Calculated properties

| Formula | Symmetry | Method | Transport spin polarization Pt [%] |
|---|---|---|---|
| Sr2CoScPO3 | P4/nmm | DFT-r2SCAN | 45 |
| Ce4NbO10 | R-3m | r2SCAN+U | 100 |
| La6CuTe2 | P-62m | r2SCAN+rVV10 | -12 |
| PaZrBr5 | P21/m | r2SCAN+rVV10 | -24 |
| Pu2ClF6 | Immm | r2SCAN+U | 100 |
| LiTlOs2O8 | C2/m | DFT-r2SCAN | 100 |